crystal, symmetry, method, remark, result
La3MoN5, I4/mcm, HSE06 + SOC, -, "Seebeck coefficient S (undoped, DOS scattering, 900 K) -9 μV/K"
Ge2RhY, #71, r2SCAN + SOC, "The undoped crystal's own electrons and holes change the coefficient by 10 μV/K or more up to 10²¹ per cm³ at 300 K, up to 10²¹ at 600 K and up to 10²¹ at 900 K, and the second set's often at heavier doping and lower temperature too. Those values, of which some even have their sign reversed, hang on the overlap, and on giving electrons and holes the same relaxation time", "Seebeck coefficient S (undoped, DOS scattering, 300 K) 0 μV/K; Seebeck coefficient S (undoped, DOS scattering, 600 K) -1 μV/K; Seebeck coefficient S (undoped, DOS scattering, 900 K) -5 μV/K"
In2SeTe2, #109, HSE06 + SOC, -, "Seebeck coefficient S (undoped, DOS scattering, 900 K) -172 μV/K"
BiP5, P21/m, HSE06 + SOC, -, "Seebeck coefficient S (undoped, DOS scattering, 300 K) 16 μV/K; Seebeck coefficient S (undoped, DOS scattering, 600 K) 33 μV/K; Seebeck coefficient S (undoped, DOS scattering, 900 K) 48 μV/K"
Ba2ZnAs2, Ibam, HSE06 + SOC, -, "Seebeck coefficient S (undoped, DOS scattering, 600 K) -732 μV/K; Seebeck coefficient S (undoped, DOS scattering, 900 K) -426 μV/K"
AgAsCa, #189, HSE06 + SOC, -, "Seebeck coefficient S (undoped, DOS scattering, 300 K) -60 μV/K; Seebeck coefficient S (undoped, DOS scattering, 600 K) -64 μV/K; Seebeck coefficient S (undoped, DOS scattering, 900 K) -55 μV/K"
PRuSc, #189, r2SCAN + SOC, "The undoped crystal's own electrons and holes change the coefficient by 10 μV/K or more up to 10²¹ per cm³ at 300 K, up to 10²¹ at 600 K and up to 10²¹ at 900 K, and the second set's often at heavier doping and lower temperature too. Those values, of which some even have their sign reversed, hang on the overlap, and on giving electrons and holes the same relaxation time. r2SCAN can close a real gap. HSE06 gives these bands no gap", "Seebeck coefficient S (undoped, DOS scattering, 300 K) 0 μV/K; Seebeck coefficient S (undoped, DOS scattering, 600 K) 1 μV/K; Seebeck coefficient S (undoped, DOS scattering, 900 K) 5 μV/K"
Br4Cs2I2Pd, #139, r2SCAN + SOC, "The undoped crystal's own electrons and holes change the coefficient by 10 μV/K or more up to 10¹⁹ per cm³ at 600 K and up to 10²⁰ at 900 K, and the second set's often at heavier doping and lower temperature too. Those values, of which some even have their sign reversed, hang on the gap, and on giving electrons and holes the same relaxation time. r2SCAN usually makes a gap too narrow. HSE06 gives these bands a gap of 1.02 eV", "Seebeck coefficient S (undoped, DOS scattering, 300 K) -747 μV/K; Seebeck coefficient S (undoped, DOS scattering, 600 K) -418 μV/K; Seebeck coefficient S (undoped, DOS scattering, 900 K) -310 μV/K"
η-N3Ta2, #62, r2SCAN + SOC, "The undoped crystal's own electrons and holes change the coefficient by 10 μV/K or more up to 10²¹ per cm³ at 300 K, up to 10²¹ at 600 K and up to 10²¹ at 900 K, and the second set's often at heavier doping and lower temperature too. Those values hang on the overlap, and on giving electrons and holes the same relaxation time. r2SCAN can close a real gap. HSE06 gives these bands no gap", "Seebeck coefficient S (undoped, DOS scattering, 300 K) 13 μV/K; Seebeck coefficient S (undoped, DOS scattering, 600 K) 26 μV/K; Seebeck coefficient S (undoped, DOS scattering, 900 K) 40 μV/K"
Cl6Pb2Pd, #14, r2SCAN + SOC, "The undoped crystal's own electrons and holes change the coefficient by 10 μV/K or more up to 10¹⁸ per cm³ at 900 K, and the second set's often at heavier doping and lower temperature too. Those values hang on the gap, and on giving electrons and holes the same relaxation time. r2SCAN usually makes a gap too narrow. HSE06 gives these bands a gap of 2.83 eV", "Seebeck coefficient S (undoped, DOS scattering, 900 K) 583 μV/K"
TaSe3, P21/m, HSE06 + SOC, -, "Seebeck coefficient S (undoped, DOS scattering, 300 K) -55 μV/K; Seebeck coefficient S (undoped, DOS scattering, 600 K) -66 μV/K; Seebeck coefficient S (undoped, DOS scattering, 900 K) -79 μV/K"
delafossite CuGaO2, R-3m, r2SCAN + SOC, "The undoped crystal's own electrons and holes change the coefficient by 10 μV/K or more up to 10¹⁸ per cm³ at 900 K, and the second set's often at heavier doping and lower temperature too. Those values hang on the gap, and on giving electrons and holes the same relaxation time. r2SCAN usually makes a gap too narrow. HSE06 gives these bands a gap of 2.43 eV", "Seebeck coefficient S (undoped, DOS scattering, 900 K) -680 μV/K"